DFT results

crystal; space group; theory; remark; result
In₆Se₇ (indium selenide); P2₁/m; HSE06+SOC; -; "intrinsic thermopower at 300 K -66 μV K⁻¹; intrinsic thermopower at 600 K -65 μV K⁻¹; intrinsic thermopower at 900 K -83 μV K⁻¹"
Hg₂ZnO₃ (mercury zinc oxide); Cmc2₁; r2SCAN+SOC; The undoped crystal's own electrons and holes change the coefficient by 10 μV/K or more up to 10²⁰ per cm³ at 300 K, up to 10²⁰ at 600 K and up to 10²¹ at 900 K, and the second set's often at heavier doping and lower temperature too. Those values, of which some even have their sign reversed, hang on the gap, and on giving electrons and holes the same relaxation time. r2SCAN usually makes a gap too narrow. HSE06 gives these bands a gap of 0.08 eV; "σa/τ (undoped, 300 K) 1.3 ×10¹⁸ per Ω m s; σa/τ (undoped, 600 K) 4.6 ×10¹⁸ per Ω m s; σa/τ (undoped, 900 K) 8.5 ×10¹⁸ per Ω m s; intrinsic b-axis conductivity per unit relaxation time (σb/τ) at T = 300 K 0.93 ×10¹⁸ per Ω m s; intrinsic b-axis conductivity per unit relaxation time (σb/τ) at T = 600 K 4.0 ×10¹⁸ per Ω m s; intrinsic b-axis conductivity per unit relaxation time (σb/τ) at T = 900 K 7.9 ×10¹⁸ per Ω m s"
MgAg4Zn2Ga; P4/mmm; DFT (PBEsol); -; lowest zone-center optical phonon frequency (negative if imaginary) 58.95 1/cm
livingstonite (HgSb₄S₈); -; r2SCAN+rVV10; -; "CB effective mass mn* within the layers 0.35 m_0; electron effective mass for density of states calculations 0.74 m_0; conduction band effective density of states Nc at 300 K 1.6e+19 cm⁻³; energy separation between the two lowest conduction bands 0.00 eV; effective hole mass 0.54 m_0; in-plane mh* 0.38 m_0"